DFT results

time-dependent r2SCAN run on CaNd3Te4 (space group I4/mmm) finished: main peak of electron energy loss by TDDFT = 15.3 eV